Calculated properties

We ran DFT-r2SCAN on AuIn2 with Sn on 3 of 14 In sites and found that its volume change on forming from the elements is 1.94 %, its heat of formation is -0.2803 eV/atom and its energy above competing phases is 0.0017 eV/atom.
When co-substituted Ag9In4 (Zn on 14/36 Ag sites, Sn on 2/16 In sites) is calculated with DFT-r2SCAN (remark: it fails the test of stability), the volume change on forming from the elements is -2.39 %, the heat of formation is 0.0202 eV/atom and the energy above competing phases is 0.0615 eV/atom.